[HSE06] Mg₆CoVO₈ (P4/mmm): calculated VBM–CBM gap = 2.3 eV
[r2SCAN+rVV10] melt-quenched amorphous germanium-selenium-sulfur (10 at.% Ge, 76 at.% Se and 14 at.% S) (remark: a learned potential made the glass; this method failed its lab check; its conductivities tend to be low): harmonic (Allen-Feldman) thermal conductivity at 100 K = 0.118 W/(m K), harmonic (Allen-Feldman) thermal conductivity at 150 K = 0.124 W/(m K), harmonic (Allen-Feldman) thermal conductivity at 200 K = 0.126 W/(m K), harmonic (Allen-Feldman) thermal conductivity at 250 K = 0.127 W/(m K), harmonic (Allen-Feldman) thermal conductivity at 400 K = 0.128 W/(m K), harmonic (Allen-Feldman) thermal conductivity at 500 K = 0.128 W/(m K)
[PBEsol] Ga₄Al₂NSb₅ (P3m1): formation energy per atom = 0.1 eV atom⁻¹
[r2SCAN] CeNiC₂ (Amm2): C–C nearest-neighbor distance = 1.37 Å, nearest-neighbour Ni–C distance = 1.94 Å, nearest-neighbour Ce–C distance = 2.73 Å